{"compound": "C₆H₁₄AgN₄O₁₂", "space_group": "P1̄", "system": "-1% biaxial strain in the (001) plane", "method": "r²SCAN+D3(BJ)", "strain energy per atom [meV/atom]": 0.302, "average in-plane stress (σ_xx + σ_yy)/2 (tensile > 0) [GPa]": -0.485}
{"compound": "InNbO4", "space_group": "P2/c", "system": "+2% biaxial strain in the (001) plane", "method": "PET-MAD-S 1.6 (machine-learned potential)", "strain energy per atom [meV/atom]": 7.756, "average in-plane stress (σ_xx + σ_yy)/2 (tensile > 0) [GPa]": 5.017}